DFT results

Q: What does HSE06 give for Ti₅Se₄S₂Cl₈ [P3]?
A: The calculated energy gap is 0.4 eV.

Measurements on RbGeBr3 (perovskite) find a band gap of 2.74 eV.
Q: What does HSE06 give for RbGeBr₃ [R3m]?
A: The calculated energy gap is 1.3 eV.

Task: estimate the r²SCAN result for nickel manganese chromium selenide (NiMn₂Cr₂Se₆) [R3].
Answer: calculated energy gap 0.2 eV

Q: What does HSE06@PBE give for B₈N₇Sb [Fmm2]?
A: The calculated energy gap is 1.7 eV.